First-principles data

| Crystal | Space group | Method | 300 K effective moment of the f-block ion in the free-ion limit [μ_B] |
|---|---|---|---|
| monoclinic Sm2MgPdO6 | P21/c, No. 14 | the free ion's multiplets | 1.6 |
| cubic Cs2KEuF6 | Fm-3m, No. 225 | the free ion's multiplets | 3.1 |